Simulation summary

r2SCAN with HSE06 band edges predicts that the Cr_i defect in Si2ON2 (space group Cmc2_1, no. 36) has a charge-state transition level (2+/+) referenced to the VBM of 2.14 eV, a charge-state transition level (2+/+) under the CBM of 4.47 eV, a charge-state transition level (+/-) referenced to the VBM of 5.12 eV, a charge-state transition level (+/-) under the CBM of 1.49 eV, a charge-state transition level (-/2-) referenced to the VBM of 5.88 eV and a charge-state transition level (-/2-) under the CBM of 0.73 eV.